{"compound": "SnSiO4", "space_group": "P2", "system": "at 3 GPa", "method": "DFT-PBEsol", "lattice constant a [Å]": 5.716, "lattice constant b [Å]": 4.973, "lattice constant c [Å]": 8.228, "density [g/cm³]": 4.530, "mean distance to the nearest neighbour [Å]": 1.718, "shortest distance from Sn to its first shell of neighbours [Å]": 1.929}
{"compound": "TiMo3N4", "space_group": "P-6m2", "system": "Vac_Ti[0], simulation box of 32 atoms", "method": "DFT-PBEsol", "density of states within about 0.4 eV of the Fermi level [states/eV per atom]": 0.412}
{"compound": "chalcopyrite BeSnAs2", "method": "r²SCAN+rVV10", "volume [Å³/atom]": 22.0}
{"compound": "CsCd4As3", "space_group": "R-3m", "method": "r²SCAN+rVV10", "net moment [μB/atom]": 0.00}
{"compound": "BaSe3", "space_group": "P-421m", "method": "DFT (LDA)", "mean electron mass [m_e]": 0.34}
{"compound": "Sm2MnSbO7", "space_group": "Imma", "method": "r²SCAN+U", "remark": "4f moments left out; the magnetic order is undecided", "largest atomic moment [μB]": 3.45, "magnetisation [T]": 0.00, "lead of parallel spins over the best other order [meV per magnetic atom]": -1}
{"compound": "In2GaAs3", "space_group": "I-4m2", "method": "PET-OMAD-S (machine-learned potential)", "elastic constant C44 [GPa]": 36.86, "Poisson's ratio (Hill average)": 0.288, "Vickers hardness (empirical estimate) [GPa]": 4.187, "longitudinal speed of sound in a polycrystal [km/s]": 4.112, "transverse speed of sound in a polycrystal [km/s]": 2.244, "elastic Debye temperature [K]": 250.4}
{"compound": "Co2O(SO4)", "space_group": "I4_1/amd", "system": "bands: r2scan", "method": "constrained RPA (on r²SCAN's bands without spin)", "repulsion U in the frontier d bands by constrained RPA [eV]": 6.4, "Hund's coupling J in the frontier d bands by constrained RPA [eV]": 0.62, "ratio U/W of the frontier d bands by constrained RPA": 1.79, "ratio of the cost of moving an electron between two ions to its orbitals' spread by hopping": 4.64}
{"compound": "TaTiNbN3", "space_group": "I4mm", "system": "using the HfTiNbN3 cell parameters", "method": "DFT (r2SCAN)", "resistivity times mean free path, ρλ (along c) [10⁻¹⁶ Ω m²]": 9.066}
{"compound": "Al", "space_group": "Fm-3m", "method": "DFT-PBEsol", "remark": "doubtful", "density of states within about 0.4 eV of the Fermi level [states/eV per atom]": 0.406}
{"compound": "LaRhBi(210)", "space_group": "Pnma", "method": "RPBE", "adsorption energy of H by RPBE [eV]": -0.25, "adsorption energy of CH3 by RPBE [eV]": 0.78, "adsorption energy of H less that of CH3 by RPBE [eV]": -1.03}
{"compound": "CsCl-type RuGa", "system": "pressure: 3 GPa", "method": "DFT (LDA)", "density of states within about 0.2 eV of the Fermi level [states/eV per atom]": 0.853, "mean Fermi velocity [10⁵ m/s]": 4.975, "Drude plasma energy (mean over directions) [eV]": 7.752, "resistivity times mean free path, ρλ (mean over directions) [10⁻¹⁶ Ω m²]": 5.582}